Computed values

r²SCAN predicts that Si7Sn (I-42m) has a calculated direct band gap of 0.824 eV. HSE06 predicts that ordered Cd₀.₅Hg₀.₅Te (#156) has a calculated direct band gap of 0.578 eV.